First-principles data

According to BLYP, C14 Cr2Ti in P63/mmc has a spin moment of Ti of 0.00 μB and a spin moment of Cr of 0.00 μB.
According to hybrid DFT (HSE06), the (011) surface of C5H10N7NaO2 in P-1 (ending in 2 H over HO, from the bulk band edges) has a surface electron affinity of 0.89 eV.